Calculated properties

compound; space group; system; theory; remark; result
CrNi14Zn; P4/mmm; -; r2SCAN+SOC; -; spin magnetisation 0.39 T
Nb0.75Gd0.25B2; P6/mmm; random alloy; r²SCAN; -; volume per atom 10 Å3/atom
brookite TiO2; Pbca; C on O's site, site 8c at 0.18 0.51 0.35, in the growth that favours it most; r2SCAN with HSE06 band edges; further charges may be stable; "ΔEf(q = +4) with the Fermi energy at the VBM -7.93 eV; ΔEf(q = 0) with the Fermi energy at the VBM 4.08 eV; ΔEf(q = -1) with the Fermi energy at the VBM 6.93 eV; ΔEf(q = -2) with the Fermi energy at the VBM 9.51 eV"
CdHgZn2Te4; Pm; -1.2% isotropic strain within the (001) plane; PBEsol; -; "hole conductivity effective mass (directional harmonic mean) 0.116 m_e; E_strained − E_unstrained 2.278 meV/atom; mean in-plane stress σ∥ (positive = tensile) -0.931 GPa"